With HSE06+D3, we obtain for SnONH in C2/m a cell volume (16 atoms) of 176.3 Å³.

With r2SCAN+rVV10, we obtain for Cd2SiS4 in I-42m a unit cell volume of 338.9 Å³ and a number of atoms in the cell of 14.

With rSCAN, we obtain for NaBrF2 in R-3m a unit-cell volume (hexagonal axes, 12 atoms) of 216.2 Å³ and a volume per atom of 18.01 Å³.

Calculations on Ca4Be3SeO4F12 in P1 with r2SCAN+rVV10 yield a unit cell volume of 277.2 Å³, a number of atoms in the cell of 24 and a volume per atom of 11.55 Å³.

With r2SCAN+rVV10, we obtain for RbTlF2 in P4/nmm a volume of the conventional unit cell (8 atoms) of 156.7 Å³.

Calculations on ZnHgCd2Se3S in Pmm2 with PBEsol yield a volume of the unit cell of 206.2 Å³ and a number of formula units Z of 1.

With r²SCAN, we obtain for AlHg2CuS4 in I-42m a volume of the conventional unit cell (16 atoms) of 350.3 Å³ and a volume per atom of 21.89 Å³.

Calculations on FeB-type HfSi in Pnma with r²SCAN yield a cell volume of 135.4 Å³, a number of atoms in the cell of 8 and a volume per atom of 16.92 Å³.

With HSE06, we obtain for cubic TiCaO3 a unit cell volume (Z = 1) of 56.75 Å³.

Calculations on VTa5N6 in P-6 with PET-OMAD-S (machine-learned potential) yield a unit cell volume of 130.8 Å³ and a number of atoms in the cell of 12.

Calculations on Ni3Pd2Fe in P4mm with EAM (force field) yield a volume of the conventional unit cell (6 atoms) of 74.98 Å³ and a volume per atom of 12.50 Å³.

Calculations on tetragonal IrTi with LDA yield a volume of the conventional unit cell (Z = 1) of 28.51 Å³.